Computed values

NaMgAs (space group P6̄m2) by PBEsol -> unit cell volume (3 atoms) 76.72 Å³, volume per atom 25.57 Å³
AgSe (space group C2/m) by HISS (remark: doubtful: it relaxed to a cell whose proportions differ from the given one's by over 8%) -> volume of the unit cell (Z = 4) 186.1 Å³